DFT results

Task: estimate the PET-MAD-S 1.6 (machine-learned potential) result for InAl3BAs5 [R3m].
Answer: conventional cell volume (hexagonal axes) 664.4 Å³ and number of formula units Z 3

Q: What does DFT-r2SCAN give for Au₂La₃Ni₂ [C2/m]?
A: The volume of the conventional unit cell (14 atoms) is 335.4 Å³.

Q: What does DFT-PBEsol give for BaPb2Te3 [P-3m1]?
A: The unit-cell volume (Z = 1) is 217.1 Å³.

Q: What does AM05 give for InGaAl2P4 [R3m]?
A: The volume of the unit cell (hexagonal axes, 24 atoms) is 524.7 Å³.

Q: What does DFT-HSE06 give for Ba₂O₅Y₂ [Ima2]?
A: The unit cell volume is 664.2 Å³ and the number of formula units Z is 4.

Task: estimate the vdW-DF result for O₆RuSnSr₂ [I4/m].
Answer: unit-cell volume (20 atoms) 276.8 Å³

Task: estimate the Stillinger-Weber (force field) result for HgSSeZn [P3m1].
Answer: cell volume 283.3 Å³ and number of atoms in the cell 12

Task: estimate the DFT-r2SCAN result for Al₅Rh₃ [Fmm2].
Answer: cell volume V (32 atoms) 455.7 Å³ and volume per atom 14.24 Å³

Q: What does Stillinger-Weber (force field) give for CdHgZn2SeS3 [Pm]?
A: The volume of the conventional unit cell (8 atoms) is 183.7 Å³.

Q: What does DFT-r2SCAN give for AlSi₃Ti₂ [Amm2]?
A: The conventional cell volume (Z = 2) is 174.4 Å³.

Q: What does DFT-r2SCAN give for Li7N2Br [Cmmm]?
A: The unit cell volume is 261.6 Å³ and the number of atoms in the cell is 20.

Task: estimate the OFR2 result for tricopper silicide (Cu₃Si) [Pm3̄m].
Answer: unit cell volume 46.18 Å³ and number of atoms in the cell 4